formula & space group & functional & result \\
\hline
Hf6MnZn5 & Immm, orthorhombic & r2SCAN & real permittivity ε′ at 633 nm 6.7; imaginary part of the relative permittivity at 633 nm 27 \\
Ta3Pt5 & P4/mmm, tetragonal & r2SCAN & real permittivity ε′ at 633 nm 17; imaginary part of the relative permittivity at 633 nm 14 \\
Sc6CO3N2 & C2/m & r2SCAN & real permittivity ε′ at 633 nm -0.07; imaginary part of the relative permittivity at 633 nm 0.99 \\
SrPt3As & P4mm & r2SCAN & real permittivity ε′ at 633 nm -6.3; imaginary part of the relative permittivity at 633 nm 19 \\
Sc2AgIn & Fm-3m, cubic & r2SCAN & real permittivity ε′ at 633 nm 0.45; imaginary part of the relative permittivity at 633 nm 16 \\
BaPtBi2 & Cmcm & r2SCAN+rVV10 & real permittivity ε′ at 633 nm -0.07; imaginary part of the relative permittivity at 633 nm 13 \\
Mg6Rh2Cu & P-3m1, trigonal & r2SCAN & real permittivity ε′ at 633 nm -4.0; imaginary part of the relative permittivity at 633 nm 13 \\
La2PdGa3 & Fmmm, orthorhombic & r2SCAN & real permittivity ε′ at 633 nm 0.54; imaginary part of the relative permittivity at 633 nm 13 \\
TiNi9As2 & P4/mmm, tetragonal & r2SCAN & real permittivity ε′ at 633 nm -8.2; imaginary part of the relative permittivity at 633 nm 27 \\
Mg2Pd3 & P4/mmm, tetragonal & r2SCAN & real permittivity ε′ at 633 nm -8.3; imaginary part of the relative permittivity at 633 nm 13 \\
Hf3B3C & Cmcm & r2SCAN & real permittivity ε′ at 633 nm 8.1; imaginary part of the relative permittivity at 633 nm 17 \\
LaZrCu10 & Pmmm, orthorhombic & r2SCAN & real permittivity ε′ at 633 nm -5.2; imaginary part of the relative permittivity at 633 nm 13 \\
Ba2MgGa3Sn4 & P-4m2, tetragonal & r2SCAN & real permittivity ε′ at 633 nm 5.8; imaginary part of the relative permittivity at 633 nm 27 \\
Sc2MgZn & P4/mmm, tetragonal & r2SCAN & real permittivity ε′ at 633 nm -5.9; imaginary part of the relative permittivity at 633 nm 15 \\
Ca3CuAu & C2/m & r2SCAN & real permittivity ε′ at 633 nm -10; imaginary part of the relative permittivity at 633 nm 7.4 \\
quadruple perovskite LaCu3Ru4O12 & - & r2SCAN & imaginary part of the relative permittivity at 633 nm 7.7 \\
BaCu2BiSb & P4/nmm, tetragonal & r2SCAN+rVV10 & real permittivity ε′ at 633 nm 9.7; imaginary part of the relative permittivity at 633 nm 9.8 \\
Sr2CaPdPt8 & R-3m, rhombohedral & r2SCAN & real permittivity ε′ at 633 nm -8.5; imaginary part of the relative permittivity at 633 nm 21 \\
BaSr2Al6 & P6/mmm & r2SCAN & real permittivity ε′ at 633 nm 0.39; imaginary part of the relative permittivity at 633 nm 6.7 \\
NbNi6Sb & Pmm2, orthorhombic & r2SCAN & real permittivity ε′ at 633 nm 3.6; imaginary part of the relative permittivity at 633 nm 30 \\
Ba2Pd2Ag15 & R-3m & r2SCAN & real permittivity ε′ at 633 nm -11; imaginary part of the relative permittivity at 633 nm 9.2 \\
MgAgZn3 & P2_1/m, monoclinic & r2SCAN & real permittivity ε′ at 633 nm -17; imaginary part of the relative permittivity at 633 nm 25 \\
Ti2Fe3Ge & P6_3/mmc, hexagonal & r2SCAN & real permittivity ε′ at 633 nm 0.71; imaginary part of the relative permittivity at 633 nm 26 \\
NaAu3Ge & Pa-3, cubic & r2SCAN & real permittivity ε′ at 633 nm -4.3; imaginary part of the relative permittivity at 633 nm 23 \\